Calculated properties

Formula; Symmetry; Case; Functional; Remark; Result
amorphous Mo54B40P6; -; -; r2SCAN; a learned potential made the glass; Kubo–Greenwood ρdc at 300 K 157 uOhm cm
B2Ba2F14Si; No. 12; (111) surface; r2SCAN; -; E_surf 0.31 J/m²
Sc-Co-Au compound Sc3CoAu2; No. 123; neutral Au-on-Sc antisite defect (14-fold site), 24-atom cell, from the pure elements; BEEF-vdW; doubtful: it includes the strain energy of another functional's geometry; energy of formation 0.60 eV
Al3As2InP2; No. 156; -; PBEsol; -; directional harmonic mean hole mass ⟨1/mh*⟩⁻¹ 0.296 m_0
Bi2Ge2Te5; No. 8; -; GLLB-SC; -; calculated minimum direct band gap 0.767 eV
rubidium copper sulfide RbCuS; No. 62; -; r²SCAN+rVV10 shifted to the HSE06 gap; -; "refractive index extrapolated to infinite wavelength 1.91; ε_inf 3.65; refractive index at 589 nm 2.02; Δn (long-wavelength limit) 0.290; birefringence at 589 nm 0.436; Abbe coefficient 8.5"
Ti-Co compound Ti3Co; No. 194; -; PBEsol; without LO-TO splitting; highest phonon wavenumber at q = 0 (without LO–TO splitting) 334 1/cm
barium tantalum oxide Ba2Ta5O9; No. 123; -; r2SCAN; -; "partial DOS of Ba 5d states at EF per eV and Ba atom 0.024; partial DOS of Ta 5d states at EF per eV and Ta atom 0.34; partial DOS of O 2p states at EF per eV and O atom 0.025"